Simulation summary

r²SCAN with the gap of HSE06, with independent particles predicts that triclinic Zr3SnO8 (P1, No. 1) has a film k at 193 nm of 0.44 and a film RI at 193 nm of 2.90.

r²SCAN, with independent particles gives tetragonal TaWB2 (I41md, No. 109) a film k at 193 nm of 2.38, a film RI at 193 nm of 2.14 and a thickness needed to block 193 nm light to OD 3 of 44 nm.

r²SCAN with the gap of HSE06, with independent particles predicts that rhombohedral Sr3Ga2O6 (R3, No. 146) has a film k at 193 nm of 0.27 and a film RI at 193 nm of 2.09.

r²SCAN+rVV10, with independent particles predicts that hexagonal SnNbS2 (P63/mmc, No. 194) has a film k at 193 nm of 2.26, a film RI at 193 nm of 1.68 and a thickness needed to block 193 nm light to OD 3 of 48 nm.